DFT results

Within SevenNet-l3i5 (machine-learned potential), the (100) surface of NbPd4 (I4/m) (15.6 Å film) is found to have a surface energy of 1.86 J/m2.
δ-Pd2Al3 (P-3m1, #164) (at a temperature of 300 K) was studied in DFT-r2SCAN (remark: metallic, and in good metals electrons carry most of the heat; the lattice part leaves out scattering by electrons, so may be too high), where its lattice thermal conductivity equals 9.2 W/(m K), its isotopically pure lattice thermal conductivity equals 9.4 W/(m K), its lattice thermal conductivity in 100 nm grains equals 4.9 W/(m K), its lattice thermal diffusivity equals 3.9 mm²/s, its isochoric heat capacity equals 2.37 MJ/(m³ K) and its heat capacity weighted anharmonic linewidth percent of frequency equals 1.3.
Pnnm PtGe2(101) on I4/mmm Ca4P2O(001) was studied in r²SCAN+rVV10 (remark: this method failed a lab check: work of separation), where its work of separation equals 1.54 J/m².
Within r²SCAN with HSE06 band edges, Cl substituting for O (Cl_O) in Mg3 O8 V2 (R-3m, #166) (Wyckoff position 18h (0.15, 0.85, 0.58), at the chemical potential limit most favourable to the defect) is found to have a formation energy with Fermi level at valence band top (charge +1) of -1.20 eV, a formation energy with Fermi level at valence band top (charge 0) of 1.67 eV and a formation energy with Fermi level at valence band top (charge -1) of 6.73 eV.
Within r²SCAN+rVV10, Br1 Se1 Te1 (Cmcm, #63) is found to have a mean Bader charge (Te) of 0.78 e, a mean Bader charge (Se) of -0.35 e and a mean Bader charge (Br) of -0.43 e.
Rb4LaNp3Se8 (R-3m) was studied in r²SCAN+rVV10, where its magnetisation equals 0.27 T.
Si substituting for N (Si_N) in C1 Mg1 N2 (R-3m, #166) was studied in DFT-HSE06 (remark: further charges may be stable), where its transition level above valence band (+3/+1) equals 1.51 eV, its transition level below conduction band (+3/+1) equals 3.58 eV, its transition level above valence band (+1/0) equals 2.38 eV, its transition level below conduction band (+1/0) equals 2.70 eV, its transition level above valence band (0/-1) equals 2.95 eV and its transition level below conduction band (0/-1) equals 2.13 eV.
Pb3S2Se (C2/c) (-2.4% biaxial strain in the (001) plane, other dimensions held) was studied in HISS+SOC, where its calculated band gap equals 0.00 eV.
B6 Cr2 V3 (Cmmm, #65) was studied in DFT-r2SCAN, where its elastic constant (C11) equals 649 GPa, its elastic constant (C12) equals 132 GPa, its elastic constant (C13) equals 156 GPa, its elastic constant (C22) equals 657 GPa, its elastic constant (C23) equals 160 GPa and its elastic constant (C33) equals 532 GPa.
itsiite (Ba2CaSi4B2O14) (at a temperature of 300 K) was studied in DFT-r2SCAN, where its cubic forces at classical thermal displacements percent of harmonic equals 13.
Within r²SCAN shifted to the HSE06 gap+SOC, Au1 Rb1 (Pm-3m, #221) is found to have a direct absorption at 589 nm of 12 per μm and an efficiency of an ideal solar cell 0.5 μm thick by direct absorption of 1.3 %.
Interstitial Ba in BaHgSe2 (Pmc21) (in the growth that favours it most) was studied in r²SCAN+rVV10 with HSE06 band edges (remark: further charges may be stable), where its formation energy with Fermi level in mid gap equals 1.66 eV.